DFT results

CaZn3S4 (Amm2)
functional: r2SCAN-L
cell volume V (16 atoms): 353.5 Å³

Na2VS2F (P-3m1)
functional: r2SCAN meta-GGA
cell volume V (6 atoms): 97.08 Å³